Computed values

Calculations on Mg5Lu (P4/mmm) with WC yield a cell volume V (Z = 1) of 138.6 Å³. Calculations on the technetium aluminum silicide Tc2AlSi (P4mm) with r²SCAN yield a cell volume V of 54.08 Å³, a number of atoms in the cell of 4 and a volume per atom of 13.52 Å³. Calculations on SnGe12C3 (Pm) with r²SCAN yield a cell volume V (16 atoms) of 304.7 Å³ and a volume per atom of 19.05 Å³. Calculations on the indium tin selenide InSnSe3 (P-1) with r2SCAN+rVV10 yield a cell volume V of 275.1 Å³, a number of atoms in the cell of 10 and a volume per atom of 27.51 Å³. Calculations on cubic LiWO3 (Pm-3m) with GGA-PBEsol yield a cell volume V of 57.44 Å³ and a number of atoms in the cell of 5. With HSE, we obtain for Ti2MnF9 (P-3m1) a cell volume V of 185.6 Å³, a number of formula units Z of 1 and a volume per atom of 15.47 Å³. With r²SCAN, we obtain for the silver zinc oxide Ag2ZnO4 (I41/a) a cell volume V (Z = 4) of 324.0 Å³. With GGA-PBEsol, we obtain for the vanadium tungsten germanide V3WGe8 (Immm) a cell volume V of 347.8 Å³ and a number of formula units Z of 2. Calculations on GdFeO3-type BiRhO3 with r²SCAN yield a cell volume V of 243.4 Å³, a number of atoms in the cell of 20 and a volume per atom of 12.17 Å³. With r²SCAN, we obtain for the barium carbide BaC2 (Cmcm) a cell volume V of 250.3 Å³ and a number of atoms in the cell of 12. With GGA-PBEsol, we obtain for the yttrium platinum hydride YPt3H (R3m) a cell volume V (hexagonal axes) of 213.5 Å³ and a number of formula units Z of 3. Calculations on the cesium calcium cadmium telluride Cs2CaCd2Te4 (C2/m) with SOGGA11 yield a cell volume V of 840.4 Å³ and a number of formula units Z of 2. Calculations on intermetallic Fe4Pd5 (I4/mmm) with r²SCAN yield a cell volume V (Z = 2) of 250.4 Å³. Calculations on Ba2SrPb2Nb4O15 (P3m1) with GGA-PBEsol yield a cell volume V of 328.1 Å³ and a number of atoms in the cell of 24. With PET-MAD-S 1.6 (machine-learned potential), we obtain for La5N4Sb (C2/m) a cell volume V of 444.0 Å³ and a number of atoms in the cell of 20. With HSE, we obtain for tetragonal perovskite BaTiO3 a cell volume V (Z = 1) of 64.50 Å³ and a volume per atom of 12.90 Å³. Calculations on the indium aluminum niobium selenide InAlNbSe5 (P63mc) with r2SCAN+rVV10 yield a cell volume V (16 atoms) of 394.2 Å³. Calculations on PbHfO2S (P4/mmm) with GGA-PBEsol yield a cell volume V of 85.82 Å³ and a number of atoms in the cell of 5. Calculations on monazite-type BiPO4 with r2SCAN+rVV10 yield a cell volume V (Z = 4) of 293.0 Å³. With r²SCAN, we obtain for the manganese scandium nitride MnSc2N2 (I4/mmm) a cell volume V of 123.2 Å³, a number of atoms in the cell of 10 and a volume per atom of 12.32 Å³. Calculations on rutile TiO2 (P42/mnm) with GGA-PBEsol yield a cell volume V of 61.95 Å³ and a number of formula units Z of 2. Calculations on the cerium yttrium cobalt boride CeYCo6B4 (P6/mmm) with r²SCAN yield a cell volume V of 129.1 Å³ and a number of atoms in the cell of 12. Calculations on TiZrCN (P4/mmm) with r²SCAN yield a cell volume V of 45.58 Å³, a number of formula units Z of 1 and a volume per atom of 11.39 Å³. Calculations on the lead cadmium iodide PbCdI4 (R-3m) with PBE+D3(BJ) yield a cell volume V (hexagonal axes) of 691.7 Å³ and a number of atoms in the cell of 18.